compound; space group; case; functional; remark; mean density of states in a window of roughly ±0.2 eV centred on EF [states/eV per atom]
Ta3TeSeS4; -; 2D slab; rSCAN; doubtful; 0.578
rhombohedral In4NP3; R3m; -; r2SCAN+D3(BJ)-ATM; -; 0.044